Computed values

Q: What does r²SCAN+rVV10 give for monoclinic La5GeS5 (space group C2/m, #12)?
A: The average Bader volume per La atom is 22.5 Å³, the average Bader volume per Ge atom is 34.4 Å³ and the average Bader volume per S atom is 33.5 Å³.